Computed values

L12 TiIr3 (Pm-3m)
functional: HSE06
unit cell volume (Z = 1): 56.56 Å³

intermetallic NiPd6Au2 (C2/m, No. 12)
functional: r2SCAN
unit cell volume: 273.2 Å³
number of formula units Z: 2

AlMoNSi (P6_3mc, No. 186)
functional: r2SCAN
unit cell volume: 95.70 Å³
number of formula units Z: 2

ThOS (P4/nmm)
functional: BLYP
unit cell volume: 112.4 Å³
number of atoms in the cell: 6

CuO (copper oxide) (P6_3mc, No. 186)
functional: TPSS
unit cell volume: 45.73 Å³
number of formula units Z: 2

Al3Ga3PN5 (P1)
functional: SevenNet-l3i5 (machine-learned potential)
unit cell volume (Z = 1): 148.3 Å³

intermetallic NbW2AgAl5 (C2, No. 5)
functional: PBEsol
remark: doubtful: it relaxed to a cell whose proportions differ from the given one's by over 8%
unit cell volume: 284.7 Å³
number of formula units Z: 2
volume per atom: 15.82 Å³

InGaSe2 (indium gallium selenide) (R3m, No. 160)
functional: PBE+D3(BJ)
unit cell volume (hexagonal axes): 321.7 Å³
number of formula units Z: 3

Y2HfIr3 (P4/mmm)
functional: r2SCAN
unit cell volume: 114.4 Å³
number of atoms in the cell: 6
volume per atom: 19.07 Å³

BiFeO3 (bismuth iron oxide) (P4mm, No. 99)
functional: LDA+U
unit cell volume (5 atoms): 63.06 Å³

2H-AlN
functional: SevenNet-0+D3(BJ) (machine-learned potential)
unit cell volume: 41.58 Å³
number of atoms in the cell: 4

AsInO4 (Cmcm, No. 63)
functional: HSE06
unit cell volume (24 atoms): 318.0 Å³

BaSi2 (barium silicide) (Pnma, No. 62)
functional: PBEsol
unit cell volume (Z = 8): 672.9 Å³
volume per atom: 28.04 Å³

Te (P4_1, No. 76)
functional: rev-vdW-DF2
unit cell volume: 134.1 Å³
number of atoms in the cell: 4

AlAsInP (Pm, No. 6)
functional: PBEsol
unit cell volume (12 atoms): 287.9 Å³

SrMoF6 (strontium molybdenum fluoride) (Fm-3m, No. 225)
functional: r2SCAN
unit cell volume (Z = 4): 666.5 Å³
volume per atom: 20.83 Å³

TaRhCo4 (F-43m)
functional: PBEsol
unit cell volume: 285.8 Å³
number of formula units Z: 4
volume per atom: 11.91 Å³

WMo5N3 (P3m1)
functional: r2SCAN
unit cell volume: 107.7 Å³
number of formula units Z: 1
volume per atom: 11.97 Å³

In5Al3P8 (indium aluminum phosphide) (R3m, No. 160)
functional: GFN1-xTB (tight binding)
unit cell volume (hexagonal axes): 1179 Å³
number of atoms in the cell: 48

FeCoPd2As2 (iron cobalt palladium arsenide) (P-4m2, No. 115)
functional: PBEsol
unit cell volume: 80.86 Å³
number of atoms in the cell: 6
volume per atom: 13.48 Å³

CdCl2 (cadmium chloride) (R-3m, No. 166)
functional: MACE-MPA-0+D3(BJ) (machine-learned potential)
unit cell volume (hexagonal axes, Z = 3): 222.7 Å³
volume per atom: 24.74 Å³

In4GaBN6 (Cm)
functional: r2SCAN
unit cell volume: 305.7 Å³
number of formula units Z: 2

Cs5KZnSe4 (cesium potassium zinc selenide) (Cc, No. 9)
functional: PET-OMat-S (machine-learned potential)
unit cell volume (44 atoms): 1806 Å³
volume per atom: 41.05 Å³

Cd5HgS4Te2 (R3, No. 146)
functional: PET-MAD-S 1.6+D3(BJ) (machine-learned potential)
unit cell volume (hexagonal axes, 36 atoms): 1008 Å³